DFT results

Formula  Symmetry  Functional  Remark  Result
In2ScY2  P4/mbm  r2SCAN meta-GGA  -  E_above_hull 40 meV per atom; E_coh 3.94 eV/atom; N(E_F) 0.71 per eV per atom; bare electronic specific heat coefficient γ 8.40 mJ/(mol K²); crystallographic density D_x 5.48 g/cm3
AlPtCu2  I-4m2  r2SCAN meta-GGA  -  E_above_hull 46 meV per atom; E_coh 4.77 eV/atom; N(E_F) 0.32 per eV per atom; bare electronic specific heat coefficient γ 2.96 mJ/(mol K²); crystallographic density D_x 11.16 g/cm3; DFT+SOC formation energy -0.497 eV/atom
Al4Pd3IrLa2  P-4m2  r2SCAN meta-GGA  -  E_above_hull 11 meV per atom; E_coh 5.07 eV/atom; N(E_F) 0.71 per eV per atom; bare electronic specific heat coefficient γ 16.8 mJ/(mol K²); crystallographic density D_x 7.66 g/cm3; DFT+SOC formation energy -0.896 eV/atom
Sn5Pd2La4  C2/m  r2SCAN meta-GGA  -  E_above_hull 0.0 meV per atom; E_coh 4.58 eV/atom; N(E_F) 0.50 per eV per atom; bare electronic specific heat coefficient γ 13.0 mJ/(mol K²); crystallographic density D_x 7.47 g/cm3; DFT+SOC formation energy -0.924 eV/atom
W7Ti  Im-3m  r2SCAN meta-GGA  -  E_above_hull 7 meV per atom; E_coh 7.62 eV/atom; N(E_F) 0.31 per eV per atom; bare electronic specific heat coefficient γ 5.92 mJ/(mol K²); crystallographic density D_x 17.51 g/cm3; DFT+SOC formation energy -0.050 eV/atom
Ti6PdBi  Pm-3  r2SCAN meta-GGA  -  E_above_hull 18 meV per atom; E_coh 4.56 eV/atom; N(E_F) 0.70 per eV per atom; bare electronic specific heat coefficient γ 13.12 mJ/(mol K²); crystallographic density D_x 7.25 g/cm3; DFT+SOC formation energy -0.232 eV/atom
Au3AgMg2  P4/mmm  r2SCAN meta-GGA  -  E_above_hull 9 meV per atom; E_coh 3.19 eV/atom; N(E_F) 0.27 per eV per atom; bare electronic specific heat coefficient γ 3.78 mJ/(mol K²); crystallographic density D_x 11.85 g/cm3; DFT+SOC formation energy -0.436 eV/atom
MnMoSc2  P4mm  r2SCAN meta-GGA  -  E_above_hull 162 meV per atom; E_coh 4.12 eV/atom; N(E_F) 0.97 per eV per atom; bare electronic specific heat coefficient γ 9.12 mJ/(mol K²); crystallographic density D_x 5.16 g/cm3
AlGa6Mg3  Immm  r2SCAN meta-GGA  -  E_above_hull 100 meV per atom; E_coh 2.61 eV/atom; N(E_F) 0.33 per eV per atom; bare electronic specific heat coefficient γ 7.7 mJ/(mol K²); crystallographic density D_x 4.66 g/cm3
Pu7SbBr12  R-3  r2SCAN+U  -  E_above_hull 0.0 meV per atom; N(E_F) 0.32 per eV per atom; bare electronic specific heat coefficient γ 15.0 mJ/(mol K²); crystallographic density D_x 6.01 g/cm3; total DOS at the Fermi energy calculated with SOC 0.77 per eV per atom
InNiTi2  P4/mmm  r2SCAN meta-GGA  -  E_above_hull 82 meV per atom; E_coh 4.39 eV/atom; N(E_F) 0.71 per eV per atom; bare electronic specific heat coefficient γ 6.64 mJ/(mol K²); crystallographic density D_x 6.88 g/cm3
Rh2Hf2Mg  P4/mbm  r2SCAN meta-GGA  -  E_above_hull 61 meV per atom; E_coh 5.76 eV/atom; N(E_F) 0.59 per eV per atom; bare electronic specific heat coefficient γ 6.90 mJ/(mol K²); crystallographic density D_x 10.6 g/cm3; DFT+SOC formation energy -0.699 eV/atom
HfScCuSe4  Imma  r2SCAN meta-GGA  -  E_above_hull 0.0 meV per atom; E_coh 4.90 eV/atom; N(E_F) 0.007 per eV per atom; bare electronic specific heat coefficient γ 0.119 mJ/(mol K²); crystallographic density D_x 6.19 g/cm3; DFT+SOC formation energy -1.412 eV/atom
Y6GeTe3Se2  C2/m  r2SCAN+rVV10  -  E_above_hull 3 meV per atom; E_coh 5.31 eV/atom; N(E_F) 0.38 per eV per atom; bare electronic specific heat coefficient γ 10.7 mJ/(mol K²); crystallographic density D_x 5.96 g/cm3; DFT+SOC formation energy -1.721 eV/atom
AgY2Se  R-3m  r2SCAN+rVV10  -  E_above_hull 93 meV per atom; E_coh 4.74 eV/atom; N(E_F) 0.62 per eV per atom; bare electronic specific heat coefficient γ 5.88 mJ/(mol K²); crystallographic density D_x 6.06 g/cm3
V2MnNa2S6  C2/m  r2SCAN meta-GGA  -  E_above_hull 4 meV per atom; E_coh 4.14 eV/atom; N(E_F) 0.23 per eV per atom; bare electronic specific heat coefficient γ 6.1 mJ/(mol K²); crystallographic density D_x 3.10 g/cm3
ZnCu2PtSc4  R-3m  r2SCAN meta-GGA  -  E_above_hull 0.0 meV per atom; E_coh 4.48 eV/atom; N(E_F) 0.53 per eV per atom; bare electronic specific heat coefficient γ 10.00 mJ/(mol K²); crystallographic density D_x 6.72 g/cm3; DFT+SOC formation energy -0.594 eV/atom
Ta10Ba10O21N9  Pmmm  r2SCAN meta-GGA  -  E_above_hull 52 meV per atom; E_coh 6.72 eV/atom; N(E_F) 0.07 per eV per atom; bare electronic specific heat coefficient γ 8.0 mJ/(mol K²); crystallographic density D_x 8.77 g/cm3; DFT+SOC formation energy -2.661 eV/atom
CrScB4  Pbam  r2SCAN meta-GGA  -  E_above_hull 0.0 meV per atom; E_coh 6.12 eV/atom; N(E_F) 0.04 per eV per atom; bare electronic specific heat coefficient γ 0.60 mJ/(mol K²); crystallographic density D_x 4.32 g/cm3
AlCu2La2  P4/mbm  r2SCAN meta-GGA  -  E_above_hull 45 meV per atom; E_coh 4.11 eV/atom; N(E_F) 0.68 per eV per atom; bare electronic specific heat coefficient γ 8.00 mJ/(mol K²); crystallographic density D_x 6.18 g/cm3
Ca3Mg7Cu4  C2/m  r2SCAN meta-GGA  -  E_above_hull 57 meV per atom; E_coh 2.49 eV/atom; N(E_F) 0.48 per eV per atom; bare electronic specific heat coefficient γ 15.7 mJ/(mol K²); crystallographic density D_x 2.95 g/cm3
AgPt2V  P4/mmm  r2SCAN meta-GGA  -  E_above_hull 46 meV per atom; E_coh 5.14 eV/atom; N(E_F) 0.73 per eV per atom; bare electronic specific heat coefficient γ 6.84 mJ/(mol K²); crystallographic density D_x 14.93 g/cm3; DFT+SOC formation energy -0.399 eV/atom
Ir12Sc2Si7  P-6  r2SCAN meta-GGA  -  E_above_hull 0.0 meV per atom; E_coh 6.86 eV/atom; N(E_F) 0.26 per eV per atom; bare electronic specific heat coefficient γ 13.0 mJ/(mol K²); crystallographic density D_x 14.05 g/cm3; DFT+SOC formation energy -0.825 eV/atom
AlHgSr  Imm2  r2SCAN meta-GGA  -  E_above_hull 0.0 meV per atom; E_coh 2.41 eV/atom; N(E_F) 0.41 per eV per atom; bare electronic specific heat coefficient γ 2.88 mJ/(mol K²); crystallographic density D_x 6.65 g/cm3; DFT+SOC formation energy -0.508 eV/atom
Re3Nd2Si5  P4/mnc  r2SCAN meta-GGA  4f levels left out  E_above_hull 0.0 meV per atom; N(E_F) 0.36 per eV per atom; bare electronic specific heat coefficient γ 8.5 mJ/(mol K²); crystallographic density D_x 9.49 g/cm3; DFT+SOC formation energy -0.582 eV/atom
PtPd3Sb  C2/m  r2SCAN meta-GGA  -  E_above_hull 56 meV per atom; E_coh 4.39 eV/atom; N(E_F) 0.47 per eV per atom; bare electronic specific heat coefficient γ 5.60 mJ/(mol K²); crystallographic density D_x 12.87 g/cm3; DFT+SOC formation energy -0.270 eV/atom
GaAu14Ag  Amm2  r2SCAN meta-GGA  -  E_above_hull 25 meV per atom; E_coh 3.37 eV/atom; N(E_F) 0.31 per eV per atom; bare electronic specific heat coefficient γ 11.8 mJ/(mol K²); crystallographic density D_x 17.48 g/cm3; DFT+SOC formation energy -0.020 eV/atom
BiTaTi6  Amm2  r2SCAN meta-GGA  -  E_above_hull 58 meV per atom; E_coh 4.83 eV/atom; N(E_F) 0.88 per eV per atom; bare electronic specific heat coefficient γ 16.48 mJ/(mol K²); crystallographic density D_x 7.68 g/cm3; DFT+SOC formation energy -0.020 eV/atom
Sc3FeGa5  Amm2  r2SCAN meta-GGA  -  E_above_hull 35 meV per atom; E_coh 3.99 eV/atom; N(E_F) 0.42 per eV per atom; bare electronic specific heat coefficient γ 8.91 mJ/(mol K²); crystallographic density D_x 5.78 g/cm3
Mn2Ho  Fd-3m  r2SCAN meta-GGA  -  E_above_hull 0.0 meV per atom; N(E_F) 0.65 per eV per atom; bare electronic specific heat coefficient γ 4.59 mJ/(mol K²); crystallographic density D_x 7.74 g/cm3; net magnetisation without the 4f contribution 0.00 μB per formula unit
Ga2RhCo  Fm-3m  r2SCAN meta-GGA  -  E_above_hull 12 meV per atom; E_coh 4.41 eV/atom; N(E_F) 0.25 per eV per atom; bare electronic specific heat coefficient γ 2.32 mJ/(mol K²); crystallographic density D_x 9.77 g/cm3
Sc8Ge3SeS4  R-3m  r2SCAN meta-GGA  -  E_above_hull 13 meV per atom; E_coh 5.30 eV/atom; N(E_F) 0.24 per eV per atom; bare electronic specific heat coefficient γ 9.1 mJ/(mol K²); crystallographic density D_x 4.21 g/cm3